When GaBa3N3 (P63/m) is calculated with the study of doping limits (r2SCAN, against HSE06's band edges), the n-type Fermi-level limit below EC is -0.85 eV, the lowest Fermi level attainable by p-type doping, referenced to the VBM is 1.03 eV and the larger of the n-type and p-type doping limits is 1.03 eV. When ZnBa2P2 (Ibam) is calculated with the study of doping limits (r2SCAN+rVV10, against HSE06's band edges), the n-type Fermi-level limit below EC is 0.069 eV and the lowest Fermi level attainable by p-type doping, referenced to the VBM is -0.17 eV. When Cs2GeAs2 (Ibam) is calculated with the study of doping limits (r2SCAN, against HSE06's band edges), the n-type Fermi-level limit below EC is -0.19 eV. When CaLiN (P42/mmc) is calculated with the study of doping limits (r2SCAN, against HSE06's band edges), the n-type Fermi-level limit below EC is -0.86 eV and the lowest Fermi level attainable by p-type doping, referenced to the VBM is 1.05 eV. When KSiAsTe (P21/c) is calculated with the study of doping limits (r2SCAN, against HSE06's band edges), the n-type Fermi-level limit below EC is 0.36 eV. When Zn8P2SeS3Br2 (P-4) is calculated with the study of doping limits (r2SCAN, against HSE06's band edges), the n-type Fermi-level limit below EC is 1.07 eV, the lowest Fermi level attainable by p-type doping, referenced to the VBM is 1.07 eV and the minimum of the electron and hole doping limits is 1.07 eV. When TiZr2O6 (P42/mnm) is calculated with the study of doping limits (r2SCAN, against HSE06's band edges), the n-type Fermi-level limit below EC is 0.09 eV. We ran the study of doping limits (r2SCAN+rVV10, against HSE06's band edges) on K2SrCdSb2 (Pmc21) and found that its n-type Fermi-level limit below EC is -0.26 eV and its lowest Fermi level attainable by p-type doping, referenced to the VBM is -0.12 eV. We ran the study of doping limits (r2SCAN+rVV10, against HSE06's band edges) on chalcopyrite magnesium silicon arsenide (I-42d) and found that its n-type Fermi-level limit below EC is 0.04 eV, its lowest Fermi level attainable by p-type doping, referenced to the VBM is 0.04 eV and its minimum of the electron and hole doping limits is 0.04 eV. We ran the study of doping limits (r2SCAN, against HSE06's band edges) on Cd2Ta2O7 (Fd-3m) and found that its n-type Fermi-level limit below EC is -0.19 eV and its lowest Fermi level attainable by p-type doping, referenced to the VBM is 1.64 eV. We ran the study of doping limits (r2SCAN+rVV10, against HSE06's band edges) on Te4O9 (R-3) and found that its n-type Fermi-level limit below EC is 0.48 eV and its lowest Fermi level attainable by p-type doping, referenced to the VBM is 1.02 eV.